First-principles data

Within r²SCAN, CaP₂N₄ in No. 9 (600 K) is found to have a lattice thermal conductivity (κ_l) along [100] of 3.6 W/(m·K), a phonon thermal conductivity along b of 3.1 W/(m·K) and a κ_lat (c axis) of 4.7 W/(m·K). Ge at the Al position (GeAl) in SrTiPt₂Al in No. 119 (substituted fraction x = 1/5) was studied in HSE06, where its N(E) within ~0.4 eV of E_F equals 0.647 states/eV per atom. amorphous Si57Al38B5 oxide was studied in r2SCAN+rVV10 (remark: a learned potential made the glass; this method failed its lab check; its conductivities tend to be low), where its thermal conductivity at 600 K from Allen-Feldman theory equals 1.13 W/(m·K). Within r2SCAN+rVV10 with HSE06 band edges, Mo at the Nb position (MoNb) in lithium hexachloroniobate (LiNbCl₆) in No. 148 (remark: The perfect crystal gains by a distortion that a defect or a carrier set off in another calculation, so it is probably unstable at 0 K, and these numbers are for the undistorted form) is found to have a full width at half maximum of the emission band at 300 K for hole capture at charge 0 of 0.41 eV. Within r2SCAN+rVV10, a film of YB₆(110) on K₂S₃(100) (remark: this method failed a lab check: work of separation) is found to have a work per unit area to separate the interface into two free surfaces of 1.45 J/m2. Within PBEsol, tetracobalt nitride (Co₄N) in No. 221 (uniaxial [111] strain of +1%) is found to have a frequency of the lowest Γ-point optical mode (negative values denote imaginary frequencies) of 105.3 1/cm. Within r²SCAN, Th₂CO₂ in No. 164 is found to have a ρ of 10.11 g/cm^3, a signed distance to the hull of all other phases (positive above) of 47 meV per atom and an atomisation energy per atom of 7.68 eV atom⁻¹. Within r2SCAN+rVV10, a film of LiF(100) on ZrCoBi(100) is found to have a work per unit area to separate the interface into two free surfaces of 0.558 J/m2, a minimum distance across the interface d_min of 2.03 Å and an interfacial dipole shift of -0.964 eV. Within r²SCAN, a (100)-oriented Ag₅(PO₄)Se surface in No. 129 (terminated by 2 Ag over O) is found to have a Δz of surface Ag (positive away from the slab center) of -0.35 Å. Sr₃InO in No. 12 was studied in r2SCAN+rVV10, where its unscreened free-carrier plasma energy ħω_p equals 2.43 eV, its minimum principal-axis bare plasma energy ħω_p,min equals 1.64 eV, its first (lowest) plasmon energy equals 6.01 eV, its −ε′/ε″ (633 nm) equals 0.39, its fraction of incident sunlight absorbed by an opaque specimen equals 48 % and its T_vis of a 10 nm film equals 58 %. BiSbTe in Pnma was studied in HSEsol, where its total magnetic moment per atom equals 0.0 μ_B/atom. Within r²SCAN, Y₃Ir₂Al₃ in No. 62 is found to have an E_f of -0.8 eV atom⁻¹.